Simulation summary

orthorhombic CoWO3F2 (space group Cmcm); PBE+U; average volume per atom 13 Å³ per atom
orthorhombic Cs4Pd (space group Cmcm); r2SCAN+rVV10; plasma frequency along the a axis 1.81 eV; ωp (E ∥ b) 0.75 eV; c-axis plasma frequency 2.62 eV; ωp (maximum over directions) 2.62 eV
NdIr4B4 (space group P42/n); r2SCAN; average imaginary part of the interband relative permittivity (800–2500 nm) 25
Sc2Cu5Al5 (space group Pmmm); r2SCAN; first-neighbor distance r(Cu–Al) 2.44 Å; Cu–Cu nearest-neighbor distance 2.47 Å; first-neighbor distance r(Sc–Cu) 2.90 Å
monoclinic BaSF (space group C2/m), oxygen atom occupying a fluorine lattice site; r2SCAN with HSE06 band edges (remark: further charges may be stable); charge-state transition level (-/0) referenced to the VBM 0.96 eV; charge-state transition level (-/0) under the CBM 2.69 eV
trigonal CsTlZn2P2 (space group P-3m1); LDA (remark: without LO-TO splitting); top zone-centre optical mode 345 1/cm
triclinic Bi12PdTa2WO28(011) surface (space group P1); r2SCAN (remark: may be polar); surface energy 0.6 J/m^2
orthorhombic Fr5Am2S4ICl8 (space group Immm); r2SCAN+rVV10; S–S nearest-neighbor distance 2.01 Å; first-neighbor distance r(Am–Cl) 2.69 Å; first-neighbor distance r(Fr–Cl) 3.53 Å; first-neighbor distance r(Fr–I) 3.74 Å
tetragonal Sr2CaMg3 (space group P4/mmm); r2SCAN; EFG tensor eigenvalue Vzz for Sr -0.88 ×10²¹ V/m²; Sr quadrupolar asymmetry parameter ηQ 0.00; unsigned quadrupole coupling constant (QCC) of Sr 6.45 MHz; max. NQR freq. (Sr) 1.08 MHz; EFG tensor eigenvalue Vzz for Ca 0.63 ×10²¹ V/m²; Ca quadrupolar asymmetry parameter ηQ 0.00
tetragonal Ba2LaCu2TaO8 (space group P4/mmm); r2SCAN; Ba 5p electron count per atom (filled states) 5.9; VBM-referenced center of mass of the occupied Ba 5p partial DOS -11.38 eV; La 5d electron count per atom (filled states) 1.2; VBM-referenced center of mass of the occupied La 5d partial DOS -3.15 eV; La 4f electron count per atom (filled states) 0.3; VBM-referenced center of mass of the occupied La 4f partial DOS -1.92 eV
Y5Mg4Pd2 (space group Pbam); r2SCAN; intraband plasma frequency 2.24 eV; Fermi-surface rms average of vF 2.30 ×10⁵ m/s; ρ0λ product 24.7 ×10⁻¹⁶ Ω m²; min. plasma freq. 2.00 eV; largest intraband plasma frequency 2.64 eV; ρλ product along the best axis 20.8 ×10⁻¹⁶ Ω m²
monoclinic Rb2NdErTe4 (space group P2/m); HSE06 (remark: 4f levels left out); computed smallest direct gap 1.89 eV
Er2AlTe (space group Cmcm); r2SCAN; average volume per atom 26 Å³ per atom
La3CuGeSe7 (space group P63), Cu on La's site, in the growth that favours it most; r2SCAN+rVV10 with HSE06 band edges; formation energy in the +1 charge state with the Fermi level at the valence band maximum 2.22 eV; formation energy in the -1 charge state with the Fermi level at the valence band maximum 2.53 eV; formation energy in the -2 charge state with the Fermi level at the valence band maximum 3.35 eV
tetragonal BaMnC (space group P4/nmm); r2SCAN+rVV10; real relative permittivity (n² − k²) at 633 nm -0.79; imaginary dielectric function ε2(633 nm) 10
cubic AuCr2S4 (space group Fd-3m); r2SCAN; G 24.9 GPa; Young's modulus E 68.7 GPa; ν 0.38; mass density 5.54 g/cm^3; bulk modulus B 96.3 GPa; Ranganathan–Ostoja-Starzewski anisotropy index 0.45